First-principles data

NaCl-type strontia by DFT (PBE) => cell volume V 139.6 Å³, number of formula units Z 4
tetragonal ClKS2Sb2Sr2Y2Zr (space group P4/nmm) by r2SCAN meta-GGA => cell volume V 621.5 Å³, number of formula units Z 2
orthorhombic AlAs2Ga4Sb3 (space group Imm2) by HSE06 hybrid DFT => cell volume V 530.3 Å³, number of atoms in the cell 20, volume per atom 26.52 Å³
CuAg2Se (space group C2/m) by MACE-MPA-0 (machine-learned potential) => cell volume V (16 atoms) 295.7 Å³
monoclinic As2Cl2NbV (space group P2/m) by SevenNet-l3i5 (machine-learned potential) => cell volume V 118.8 Å³, number of formula units Z 1
BaGa3Ge (space group I4mm) by DFT (PBEsol) => cell volume V (Z = 2) 223.3 Å³
hexagonal CRu3Tc2 (space group P-6m2) by r2SCAN meta-GGA => cell volume V 74.58 Å³, number of formula units Z 1
orthorhombic MgMoO4Sc (space group Imma) by r2SCAN meta-GGA => cell volume V 318.7 Å³, number of formula units Z 4
cubic tin monotelluride by DFT (PBE) => cell volume V 261.6 Å³, number of formula units Z 4, volume per atom 32.70 Å³
tetragonal CrS4Zn2 (space group I-42m) by rev-vdW-DF2 => cell volume V 304.5 Å³, number of formula units Z 2, volume per atom 21.75 Å³
trigonal CrO6RhTl (space group P312) by r2SCAN meta-GGA (remark: doubtful) => cell volume V 104.6 Å³, number of formula units Z 1
tetragonal AlFPbS2 (space group P4/mmm) by PET-MAD-S 1.6 (machine-learned potential) => cell volume V (Z = 1) 87.78 Å³
CaPbZr2O6 (space group Pmm2) by DFT-LDA => cell volume V 138.6 Å³, number of atoms in the cell 10, volume per atom 13.86 Å³
B20 AlPt (space group P213) by PET-OMat-S (machine-learned potential) => cell volume V 118.6 Å³, number of formula units Z 4
tetragonal LISe (LiInSe2) (space group P-4m2) by r2SCAN meta-GGA => cell volume V 104.6 Å³, number of formula units Z 1
monoclinic yttrium thiophosphate (YPS4) (space group P21/c) by r2SCAN+rVV10 => cell volume V 623.0 Å³, number of formula units Z 4
tetragonal LaSiZr (space group P4/nmm) by r2SCAN meta-GGA => cell volume V 150.9 Å³, number of formula units Z 2
tetragonal CaGe6Ni4 (space group I-42m) by DFT (PBEsol) => cell volume V 339.4 Å³, number of formula units Z 2
cubic silver(I) molybdate (Ag2MoO4) (space group Fd-3m) by revTPSS => cell volume V (56 atoms) 801.4 Å³
orthorhombic Ga2YZn3 (space group Immm) by r2SCAN meta-GGA => cell volume V (24 atoms) 427.0 Å³
tetragonal Ag5BrI4 (space group I4/mmm) by DFT (PBEsol) => cell volume V 521.6 Å³, number of formula units Z 2, volume per atom 26.08 Å³
Li6MoO6 (space group R-3) by MS-PBEl => cell volume V (hexagonal axes, Z = 3) 377.1 Å³
orthorhombic B4CuNi3Pr2 (space group C222) by DFT (PBEsol) => cell volume V 245.3 Å³, number of formula units Z 2
Ba2SrWO6 (space group C2/m) by DFT (PBEsol) => cell volume V (Z = 2) 310.5 Å³, volume per atom 15.52 Å³
tetragonal CoFe2Ni (space group P4mm) by MACE-MPA-0 (machine-learned potential) (remark: doubtful: it relaxed to a cell whose proportions differ from the given one's by over 8%) => cell volume V (Z = 3) 140.6 Å³, volume per atom 11.72 Å³
CuMnIn4S8 (space group R3m) by r2SCAN meta-GGA => cell volume V (hexagonal axes) 896.3 Å³, number of formula units Z 3
monoclinic AsGa2P (space group C2) by PET-OMAD-S (machine-learned potential) => cell volume V 170.9 Å³, number of formula units Z 2, volume per atom 21.37 Å³
C15 Ir2La by HSE06 hybrid DFT => cell volume V (Z = 8) 451.0 Å³
L12 Ag3Mg (space group Pm-3m) by PET-OMAD-S (machine-learned potential) => cell volume V (Z = 1) 67.71 Å³
Al2W3N6 (space group P6322) by r2SCAN meta-GGA => cell volume V 213.4 Å³, number of formula units Z 2
orthorhombic AlGa4Pt2Sr (space group Amm2) by r2SCAN meta-GGA => cell volume V (16 atoms) 295.3 Å³
Ta3Nb3Mo2WMn3 (space group Imm2) by HSE06 hybrid DFT => cell volume V 370.1 Å³, number of atoms in the cell 24